Computed values

PBE+D3(BJ) gives CPbSnV in Pmm2 a cell volume (Z = 1) of 85.33 Å³ and a volume per atom of 21.33 Å³.
GGA-PBEsol gives GeO4Ti in P21212 a unit cell volume of 116.3 Å³, a number of atoms in the cell of 12 and a volume per atom of 9.690 Å³.
r2SCAN+D3(BJ)-ATM predicts that C12H8O4S4 in C2221 has a unit cell volume (112 atoms) of 1216 Å³ and a volume per atom of 10.86 Å³.
SevenNet-0 (machine-learned potential) predicts that AgCuF2Pb2S2 in P-4m2 has a conventional cell volume (Z = 1) of 147.7 Å³.
r²SCAN predicts that NiRh3Y2 in P63/mmc has a conventional cell volume of 204.7 Å³, a number of atoms in the cell of 12 and a volume per atom of 17.06 Å³.
r2SCAN+rVV10 gives CdInPS in Pmn21 a unit cell volume of 202.0 Å³, a number of atoms in the cell of 8 and a volume per atom of 25.25 Å³.
GGA-PBE gives Mn3NaO6 in C2/m a conventional cell volume (Z = 2) of 256.4 Å³.
HSE predicts that Hf2NSn in R-3m has a unit cell volume (hexagonal axes, Z = 3) of 201.8 Å³.
r²SCAN predicts that C3HfTa2 in P-3m1 has a unit-cell volume (6 atoms) of 69.09 Å³.
GGA-PBE gives KPt in P63/mmc a conventional cell volume (Z = 2) of 128.9 Å³ and a volume per atom of 32.23 Å³.
r²SCAN gives B4CTa2V in R-3m a unit cell volume (hexagonal axes) of 218.2 Å³ and a number of formula units Z of 3.
LDA gives BaOPbSb2Sr2 in I4mm a unit-cell volume of 405.8 Å³, a number of atoms in the cell of 14 and a volume per atom of 28.99 Å³.
BEEF-vdW predicts that Nb3WSi2C6 in P3m1 has a volume of the unit cell (Z = 1) of 153.7 Å³.
HSE06+D3 gives chalcopyrite As2MgSi a cell volume of 359.0 Å³, a number of formula units Z of 4 and a volume per atom of 22.44 Å³.
r2SCAN+D4 predicts that F31Ge16Rh in P1 has a cell volume of 781.0 Å³ and a number of atoms in the cell of 48.
r²SCAN predicts that Ag4Si2SeSTe4 in Cm has a conventional cell volume of 662.5 Å³ and a number of atoms in the cell of 24.